rock-salt SY by PET-MAD-S 1.6 (machine-learned potential) => unit cell volume 169.4 Å³, number of atoms in the cell 8
CaCu4As3 [P4/mmm] by r2SCAN => unit cell volume (Z = 1) 133.4 Å³
C₂Sc₂Zr [R3̄m] by r2SCAN+rVV10 => unit cell volume (hexagonal axes, Z = 3) 243.0 Å³, volume per atom 16.20 Å³
BaAg2GeSi [I4mm] by r2SCAN-L => unit cell volume (Z = 2) 226.0 Å³, volume per atom 22.60 Å³